Calculated properties

LAK run on monoclinic NbPtSn₂Te₈ (P2/m, No. 10) finished: density of electronic states g(E) within roughly 0.4 eV on either side of the Fermi level = 0.470 states/eV per atom
r2SCAN+U run on tetragonal CrMg₃₀O₃₂V (P4/mmm, No. 123) finished: Cr 3d orbital occupancy per atom = 4.5, occupied Cr 3d band centre relative to the VBM = -2.75 eV, V 3d orbital occupancy per atom = 3.6, occupied V 3d band centre relative to the VBM = -1.96 eV, O 2p orbital occupancy per atom = 5.5, occupied O 2p band centre relative to the VBM = -5.72 eV
r2SCAN run on triclinic KC₃O₅N₄H (P-1, No. 2) finished: C44 = 6.7 GPa, C55 = 10.0 GPa, C66 = 9.6 GPa, C14 = -1.6 GPa, C15 = -4.4 GPa, C16 = 0.9 GPa
HSE06+BSE run on trigonal Cl₆GeIn₂ (P-3m1, No. 164) finished: Eb^exc of the direct-exciton ground state = 0.702 eV
r2SCAN+rVV10 run on Cs3TlNp3Se8 (R-3m) finished: average Bader charge of Cs = 0.80 e, average Bader charge of Tl = 0.63 e, average Bader charge of Np = 1.87 e, average Bader charge of Se = -1.08 e
r2SCAN run on monoclinic Na₂NpS₄Tl (P2/m, No. 10) finished: S 3p orbital occupancy per atom = 4.6, occupied S 3p band centre relative to the VBM = -2.30 eV
PBEsol run on orthorhombic Al₂As₅B₂In (Imm2, No. 44) finished: formation energy per atom = -0.06 eV per atom
r2SCAN run on triclinic KP₂S₆Y (P-1, No. 2) finished: K/G = 2.07, longitudinal acoustic velocity = 3.95 km s⁻¹, shear-wave speed cs = 2.14 km s⁻¹, Debye-averaged speed of sound = 2.39 km s⁻¹, θD = 247 K, minimum phonon thermal conductivity = 0.55 W/m·K
r2SCAN run on 10H-SZn (P6₃mc, No. 186), biaxially strained by -1.5% in the (11-20) plane finished: strain energy per atom = 3.852 meV atom⁻¹, mean in-plane stress (negative in compression) = -2.104 GPa
PBEsol+DMFT run on rhombohedral AgI₆MnSnTl (R3, No. 146) finished: maximum PM-phase persistent d-shell moment = 4.869 μB, largest instantaneous d-electron local moment = 4.883 μB
HSE06+SOC run on ZnS0.1875Se0.8125/Ge on Ge(110) (remark: this method failed a lab check: barrier for electrons) finished: conduction band offset ΔEc (positive if lower in ZnS₀.₁₈₇₅Se₀.₈₁₂₅) = -0.026 eV
r2SCAN+rVV10 run on monoclinic AuBi₂Sr₂ (C2/m, No. 12) finished: compression modulus = 40 GPa
r2SCAN+rVV10 run on Lu2MgSe4 (Fd-3m), at 600 K finished: upper cut-off frequency enclosing 50% of the integrated spectral thermal conductivity κ(ω) for 100 nm grains = 39 cm-1, upper cut-off frequency enclosing 90% of the integrated spectral thermal conductivity κ(ω) for 100 nm grains = 103 cm-1
r2SCAN run on monoclinic Cd₂MgZn₆ (C2/m, No. 12) finished: density of electronic states g(E) within roughly 0.2 eV on either side of the Fermi level = 0.235 states/eV per atom
r2SCAN run on hexagonal CuLa₃Se₇Sn (P6₃, No. 173) finished: dE_g/dT at room temperature = -0.70 meV/K, band gap ZPR = -109 meV, total bandgap shift (zero-point + thermal) at room temperature = -259 meV, ΔEg (0 K → 300 K) = -150 meV, average electronic contribution to the dielectric constant = 8.10
r2SCAN+rVV10 run on Au (111) (Fm-3m)/CuI (0001)A (P6₃mc) (remark: this method failed a lab check: work of separation) finished: interfacial work of separation = 0.930 J/m2
r2SCAN run on orthorhombic Au₆InLa (Pmm2, No. 25) finished: σ_abs/V for a small spherical nanoparticle in water at λ = 400–700 nm = 24 μm²/μm³, σ_abs/V for a small spherical nanoparticle in water at λ = 700–1350 nm = 3.5 μm²/μm³
r2SCAN run on cubic Ge₂O₇Yb₂ finished: net magnetization = 0.18 μ_B/atom
r2SCAN run on rhombohedral Ag₆Pd (R-3m, No. 166) (remark: elastically unstable) finished: density = 10.5 g/cm³
r2SCAN run on orthorhombic Cd₃SSe₄Zn₂ (Imm2, No. 44) finished: formation energy per atom = -0.80 eV per atom
r2SCAN run on rhombohedral CoFe₅Ga₂ (R3m, No. 160) finished: atomic volume = 11.9 Å3/atom
r2SCAN run on monoclinic Bi₃Ti₇ (C2/m, No. 12) finished: plasma frequency ωp = 1.58 eV, √⟨v_F²⟩ = 1.64 ×10⁵ m/s, ρ0 × λ = 34.9 ×10⁻¹⁶ Ω m², smallest intraband plasma frequency = 1.44 eV, maximum plasma energy ħω_p = 1.72 eV, ρλ along the most favorable axis = 30.3 ×10⁻¹⁶ Ω m²
r2SCAN run on tetragonal GeHf₄Ni (I422, No. 97) finished: 450 nm reflectance = 46 %, 550 nm reflectance = 48 %, 633 nm reflectance = 59 %, 650 nm reflectance = 60 %
r2SCAN+rVV10 run on triclinic C₁₀H₁₆N₄O₈P₂ (P-1, No. 2) finished: hole effective mass along [100] = 3.0 m₀
HISS run on monoclinic CSi₃ (P2/m, No. 10) finished: density of electronic states g(E) within roughly 0.4 eV on either side of the Fermi level = 0.073 states/eV per atom, Γ-point frequency of the computational cell's topmost phonon branch = 866.5 cm-1
HSE06 run on orthorhombic Ag₃F₈Pt (C222, No. 21) finished: max. abs. magnetic moment per Ag atom (within atomic spheres) = 0.52 μB, max. abs. magnetic moment per F atom (within atomic spheres) = 0.13 μB
r2SCAN run on β-N₄Si₃ (P6₃/m, No. 176), defect pair of B at the Si position and C at the Si position finished: (0/1+) charge transition level above the VBM = 0.03 eV, (1-/0) charge transition level above the VBM = 0.93 eV, (2-/1-) charge transition level above the VBM = 3.67 eV, (3-/2-) charge transition level above the VBM = 4.23 eV
r2SCAN+rVV10 shifted to the HSE06 gap run on triclinic (C₂H₆OS)(CH₂Cl₂) (P-1, No. 2) finished: zero-frequency electronic refractive index = 1.64, high-frequency dielectric constant = 2.68, refractive index at 589 nm = 1.65, double refraction at long wavelengths = 0.128, birefringence at 589 nm = 0.135, Abbe number (νd) = 53
r2SCAN run on rhombohedral HfMgO₆Sc₂ (R3, No. 146) finished: formation energy per atom = -3.62 eV per atom
r2SCAN+U run on Y3MoO7 (C2221), (110) surface, ending in half a plane of O over 2 O, 2 Y, 2 Y, 2 O, 2 O and 3 O, from the bulk band edges finished: E_vac − E_VBM = 5.28 eV
r2SCAN run on cubic InNTi₃ (Pm-3m, No. 221) (remark: without LO-TO splitting) finished: top zone-centre optical mode = 580 cm-1
r2SCAN+SOC run on CaB2S4 (Cccm), holes finished: Seebeck coefficient at room temperature and a carrier concentration of 1e+18 cm⁻³ = 563 μV/K, Seebeck coefficient at room temperature and a carrier concentration of 1e+19 cm⁻³ = 367 μV/K, Seebeck coefficient at room temperature and a carrier concentration of 1e+20 cm⁻³ = 185 μV/K, Seebeck coefficient at room temperature and a carrier concentration of 1e+21 cm⁻³ = 53 μV/K